{"compound": "LaYC2As", "space_group": "P4/mmm", "method": "r²SCAN", "conventional cell volume (Z = 1) [Å³]": 101.3}